Simulation summary

barium indium antimonide (BaIn₂Sb₄) (Pnma, #62), temperature: 600, bands: hse06, carriers: holes, doping: 19 / AMSET without the carriers' screening of phonons (r2SCAN's bands fitted to HSE06's, with spin-orbit coupling) / hole mobility at 600 K (AMSET): 39 cm²/Vs / hole drift mobility along the second-best axis at T = 600 K from AMSET: 37 cm²/Vs / ratio of POP to total scattering rate for holes in the pristine crystal at T = 600 K: 99 % / intrinsic hole–polar-phonon scattering rate at 600 K: 80.6 per ps / μp from AMSET at 600 K and 10¹⁹ holes/cm³: 33 cm²/Vs / AMSET electrical conductivity at 600 K for a hole concentration of 10¹⁹ cm⁻³: 53 S/cm